Simulation summary

r2SCAN+D4 predicts that SrZnO2 in Pnma has a volume of the conventional unit cell (Z = 4) of 218.0 Å³.
r²SCAN predicts that Au3Bi2Cu3 in Amm2 has a volume of the unit cell of 301.6 Å³, a number of atoms in the cell of 16 and a volume per atom of 18.85 Å³.
r2SCAN+D3(BJ) predicts that W2VMoS2Te5Se in P1 has a cell volume of 278.0 Å³ and a number of atoms in the cell of 12.
r²SCAN predicts that Cl4I2KNa in P-1 has a unit cell volume of 271.6 Å³, a number of formula units Z of 1 and a volume per atom of 33.96 Å³.
vdW-DF-cx predicts that ZrTiSn2Te8 in P2/m has a volume of the unit cell of 372.5 Å³, a number of formula units Z of 1 and a volume per atom of 31.04 Å³.
PBEsol predicts that α-cesium tin triiodide has a unit cell volume (Z = 1) of 233.0 Å³ and a volume per atom of 46.60 Å³.
PBEsol gives MgZn3Te4 in P-4m2 a conventional cell volume of 233.7 Å³ and a number of formula units Z of 1.
PBEsol predicts that HfK3Te6Zr2 in Cm (remark: doubtful: it relaxed to a cell whose proportions differ from the given one's by over 8%) has a unit cell volume of 721.7 Å³, a number of formula units Z of 2 and a volume per atom of 30.07 Å³.